Computed values

| Compound | Space group | Case | Theory | Remark | Result |
|---|---|---|---|---|---|
| ZnTiO3 | Cmc21 | +3% uniaxial strain along [010], other dimensions held | optB86b-vdW | - | energy relative to the unstrained cell 5.445 meV/atom; uniaxial stress, positive in tension 5.683 GPa |
| monoclinic Sb2PTe3 | Cm | ε_[001] = +0.5%, uniaxial | r2SCAN+D3(BJ) | doubtful: the cells may differ in a second way, such as a distortion that only some of them made, so their differences needn't come from the stated change | energy relative to the unstrained cell -1.439 meV/atom; uniaxial stress, positive in tension 0.179 GPa |
| monoclinic Cu2B2S3Se | Pc | uniaxially strained by +3% along [100], zero transverse strain | PET-MAD-S 1.6 (machine-learned potential) | - | energy relative to the unstrained cell 7.718 meV/atom; uniaxial stress, positive in tension 5.541 GPa |
| In6WO12 | R-3 | +1.5% biaxial strain in the (0001) plane | PET-OMAD-S+D3(BJ) (machine-learned potential) | - | energy relative to the unstrained cell 4.329 meV/atom; mean in-plane stress, positive in tension 3.717 GPa |
| B2AsN | P-4m2 | +1.5% biaxial strain in the (001) plane | r2SCAN+D3(BJ)-ATM | - | energy relative to the unstrained cell 5.889 meV/atom; mean in-plane stress, positive in tension 6.459 GPa |
| tetragonal Al4P3As | I-42m | ε_[001] = -1.2%, uniaxial | r²SCAN | - | energy relative to the unstrained cell 0.851 meV/atom; uniaxial stress, positive in tension -1.059 GPa |
| chalcopyrite CuInTe2 | - | ε_[100] = -2%, uniaxial | PET-OMAD-S (machine-learned potential) | - | energy relative to the unstrained cell 1.081 meV/atom; uniaxial stress, positive in tension -0.564 GPa |
| orthorhombic FeCoB2 | Amm2 | +3% biaxial strain parallel to (100) | PET-OMat-S (machine-learned potential) | - | energy relative to the unstrained cell 15.84 meV/atom; mean in-plane stress, positive in tension 10.32 GPa |
| tetragonal Sc3TaCo4 | P4/mmm | +2% biaxial strain parallel to (001) | MACE-MPA-0 (machine-learned potential) | - | energy relative to the unstrained cell 9.821 meV/atom; mean in-plane stress, positive in tension 5.172 GPa |
| tetragonal Ca3Cu2O4Cl2 | I4/mmm | -1% biaxial strain parallel to (100) | PET-OMat-S (machine-learned potential) | - | energy relative to the unstrained cell 1.041 meV/atom; mean in-plane stress, positive in tension -1.150 GPa |
| full-Heusler ZrCo2Ga | - | +2% biaxial strain parallel to (001) | PET-OMat-S (machine-learned potential) | - | energy relative to the unstrained cell 7.925 meV/atom; mean in-plane stress, positive in tension 4.465 GPa |
| tetragonal Nb5Se4 | I4/m | shear strain of +1.5% between the [001] and [100] directions | PET-OMat-S (machine-learned potential) | - | energy relative to the unstrained cell 0.866 meV/atom; shear stress 0.957 GPa |
| tetragonal Zr8Cu2FeNi | P422 | shear strain of +1.8% between the [001] and [110] directions | SevenNet-l3i5 (machine-learned potential) | - | energy relative to the unstrained cell 0.306 meV/atom; shear stress 0.287 GPa |
| cubic Laves phase TiCr2 | - | ε_[111] = -2.4%, uniaxial | PET-OMAD-S (machine-learned potential) | - | energy relative to the unstrained cell 3.771 meV/atom; uniaxial stress, positive in tension -3.892 GPa |